{"formula": "KBa2AsBr2", "sg": "Amm2", "xc": "PET-OMat-S (machine-learned potential)", "unit-cell volume [Å³]": 476.6, "number of formula units Z": 2}
{"formula": "ScFe2SiC", "sg": "Cmcm", "xc": "r2SCAN", "unit cell volume (20 atoms) [Å³]": 248.2}
{"formula": "NbNi3", "sg": "Pm-3n, no. 223", "xc": "MS1", "unit cell volume (8 atoms) [Å³]": 97.34, "volume per atom [Å³]": 12.17}
{"formula": "Co4GeSi3", "sg": "R3, no. 146", "xc": "LDA", "cell volume V (hexagonal axes) [Å³]": 256.3, "number of atoms in the cell": 24}
{"formula": "Hf4TiN5", "sg": "I4/mmm, no. 139", "xc": "PBEsol", "cell volume V (20 atoms) [Å³]": 219.9}
{"formula": "Ra3B2Se6", "sg": "R-3c, no. 167", "xc": "r²SCAN+rVV10", "unit cell volume (hexagonal axes) [Å³]": 2081, "number of formula units Z": 6}
{"formula": "PdCu2Bi", "sg": "C2/m, no. 12", "xc": "r²SCAN+rVV10", "conventional cell volume (96 atoms) [Å³]": 1596}
{"formula": "Tl2InPuCl8", "sg": "P2/m", "xc": "r²SCAN+rVV10", "conventional cell volume [Å³]": 369.6, "number of atoms in the cell": 12}